First-principles data

## ordered Ga₀.₂₅Al₀.₇₅As [P4̄3m]
revTPSS results
theoretical band gap: 1.25 eV
expt.: Ga0.25Al0.75As (alloy, F-43m): band gap = 2.0 eV (300 K, indirect, Schottky barrier photoresponse)